formula, functional, remark, result
"In₀.₀₆₂₅Al₀.₉₃₇₅As₀.₃₁₂₅Sb₀.₆₈₇₅–Al₀.₁₂₅Ga₀.₈₇₅As₀.₃₁₂₅Sb₀.₆₈₇₅ heterointerface, (001) orientation, at the in-plane lattice constant of InAs", HSE06 + SOC, -, conduction band offset E_c(Al₀.₁₂₅Ga₀.₈₇₅As₀.₃₁₂₅Sb₀.₆₈₇₅) − E_c(In₀.₀₆₂₅Al₀.₉₃₇₅As₀.₃₁₂₅Sb₀.₆₈₇₅) -0.516 eV; valence band offset E_v(In₀.₀₆₂₅Al₀.₉₃₇₅As₀.₃₁₂₅Sb₀.₆₈₇₅) − E_v(Al₀.₁₂₅Ga₀.₈₇₅As₀.₃₁₂₅Sb₀.₆₈₇₅) -0.394 eV; calculated E_g(In₀.₀₆₂₅Al₀.₉₃₇₅As₀.₃₁₂₅Sb₀.₆₈₇₅) 1.444 eV; calculated E_g(Al₀.₁₂₅Ga₀.₈₇₅As₀.₃₁₂₅Sb₀.₆₈₇₅) 0.534 eV
"Cd₀.₈₇₅Mg₀.₁₂₅S₀.₁₂₅Te₀.₈₇₅–CdTe heterointerface, (001) orientation, at the in-plane lattice constant of CdTe", HSE06 + SOC, -, conduction band offset E_c(CdTe) − E_c(Cd₀.₈₇₅Mg₀.₁₂₅S₀.₁₂₅Te₀.₈₇₅) 0.076 eV; valence band offset E_v(Cd₀.₈₇₅Mg₀.₁₂₅S₀.₁₂₅Te₀.₈₇₅) − E_v(CdTe) -0.075 eV; calculated E_g(Cd₀.₈₇₅Mg₀.₁₂₅S₀.₁₂₅Te₀.₈₇₅) 1.266 eV; calculated E_g(CdTe) 1.266 eV
"ZnO–Mg₀.₂₅Cd₀.₁₂₅Zn₀.₆₂₅O heterointerface, (0001) orientation, at the in-plane lattice constant of ZnO", HSE06 + SOC, -, conduction band offset E_c(Mg₀.₂₅Cd₀.₁₂₅Zn₀.₆₂₅O) − E_c(ZnO) -0.00606 eV; calculated E_g(ZnO) 2.47 eV; calculated E_g(Mg₀.₂₅Cd₀.₁₂₅Zn₀.₆₂₅O) 2.68 eV
"GaSb₀.₉₃₇₅As₀.₀₆₂₅–InSb₀.₂₅As₀.₇₅ heterointerface, (001) orientation, at the in-plane lattice constant of GaSb", HSE06 + SOC, -, conduction band offset E_c(InSb0.25As0.75) − E_c(GaSb0.9375As0.0625) -0.725 eV; valence band offset E_v(GaSb0.9375As0.0625) − E_v(InSb0.25As0.75) 0.284 eV; calculated E_g(GaSb0.9375As0.0625) 0.500 eV; calculated E_g(InSb0.25As0.75) 0.059 eV
"AlP₀.₆₈₇₅As₀.₃₁₂₅–GaAs heterointerface, (001) orientation, at the in-plane lattice constant of GaAs", HSE06 + SOC, -, conduction band offset E_c(GaAs) − E_c(AlP0.6875As0.3125) 0.220 eV; valence band offset E_v(AlP0.6875As0.3125) − E_v(GaAs) -0.796 eV; calculated E_g(AlP0.6875As0.3125) 1.880 eV; calculated E_g(GaAs) 1.304 eV
"GaSb₀.₈₇₅As₀.₁₂₅–InAs heterointerface, (110) orientation, at the in-plane lattice constant of InAs", HSE06 + SOC, -, conduction band offset E_c(InAs) − E_c(GaSb0.875As0.125) -0.733 eV; valence band offset E_v(GaSb0.875As0.125) − E_v(InAs) 0.574 eV; calculated E_g(GaSb0.875As0.125) 0.459 eV; calculated E_g(InAs) 0.300 eV
PbZr0.25Sn0.75O3/PbSnO3 on PbZr0.25Sn0.75O3(001), a dielectric-dependent hybrid + SOC, this method failed a lab check: barrier for electrons, conduction band offset E_c(PbSnO₃) − E_c(PbZr₀.₂₅Sn₀.₇₅O₃) -0.779 eV
"MgSe₀.₁₈₇₅S₀.₈₁₂₅–Sn₀.₀₉₃₇₅Ge₀.₉₀₆₂₅ heterointerface, (110) orientation, at the in-plane lattice constant of Ge", HSE06 + SOC, this method failed a lab check: barrier for electrons, conduction band offset E_c(Sn0.09375Ge0.90625) − E_c(MgSe0.1875S0.8125) -0.597 eV